Computed values

silver magnesium telluride (Ag₁₄Mg₂Te₉) (P1̄) by r²SCAN+rVV10 -> Ag 4d orbital occupancy per atom 9.9, DOS-weighted average of E − E_VBM over occupied Ag 4d states -4.56 eV, Te 5s orbital occupancy per atom 1.8, DOS-weighted average of E − E_VBM over occupied Te 5s states -11.78 eV, Te 5p orbital occupancy per atom 4.9, DOS-weighted average of E − E_VBM over occupied Te 5p states -3.17 eV
calcium lanthanum bismuth nitride (Ca₂LaBiN) (P4/mmm) by r²SCAN+rVV10 -> rigidity modulus 43.2 GPa, modulus of elasticity in tension 106 GPa, Poisson's ratio ν 0.23, ρ_calc 6.02 g cm⁻³, incompressibility K 65.8 GPa, elastic anisotropy index Aᵁ 0.19
RhIrIn₂ intermetallic (P4/mmm) by r2SCAN -> C_abs/V of a small sphere in water (400–700 nm) 17 μm²/μm³, C_abs/V of a small sphere in water (700–1350 nm) 6.8 μm²/μm³
barium nickel uranium sulfide (BaNiUS₄) (P1̄) by r2SCAN -> DOS effective mass md* of the conduction band 5.1 m_e, NC (300 K) 2.9e+20 cm^-3, spacing of the two lowest conduction bands in the spin channel of the CBM 0.02 eV, E_CBM(opposite spin) − E_CBM 1.09 eV, mh 2.4 m_e, hole DOS mass mdh 2.8 m_e
AgInTe₂(001) [I4̄2d]/InGaSb₂(001) [P4̄m2] [zincblende (100)] heterojunction, coincidence cell 4 by r²SCAN+rVV10 with dielectric-dependent hybrid r²SCAN band edges (remark: not checked against measurements) -> valence band offset (AgInTe₂ relative to InGaSb₂) -0.34 eV, conduction band offset (AgInTe₂ relative to InGaSb₂) 0.53 eV
aragonite-type barium carbonate, H in an interstitial position, in the growth that favours it most by r²SCAN with HSE06 band edges -> formation energy in the +1 charge state with the Fermi level at the valence band maximum -1.15 eV, formation energy in the -1 charge state with the Fermi level at the valence band maximum 5.79 eV
SnCuY₃SeS₆ (P6₃), far pair by OFR2 (remark: doubtful: it includes the strain energy of another functional's geometry) -> energy change ΔE on forming the pair from isolated defects -0.048 eV
Sc₃PtSn₃ intermetallic (C2/m) by r2SCAN -> Sc 3d orbital occupancy per atom 1.9, occupied Sc 3d band centre relative to EF -1.72 eV, Pt 5d orbital occupancy per atom 9.0, occupied Pt 5d band centre relative to EF -3.87 eV, Sn 5s orbital occupancy per atom 1.4, occupied Sn 5s band centre relative to EF -7.84 eV
tolovkite (IrSbS) (P2₁3), neutral Ir monovacancy, Ir-rich by r2SCAN -> formation energy before relaxation 3.75 eV, ΔM_tot 1 μB
glassy 47.6Ta₂O₅–42.9Bi₂O₃–9.5GeO₂ (mol%) by r²SCAN+rVV10 (remark: a learned potential made the glass) -> density d 7.97 g cm⁻³
Hf₂Mn₃Co intermetallic (R3̄m) by r2SCAN -> ΔHf -0.21 eV/atom
Sr2AlO3H (I4mm), +3% biaxial strain in the (110) plane by PBEsol -> low-frequency dielectric constant 13.6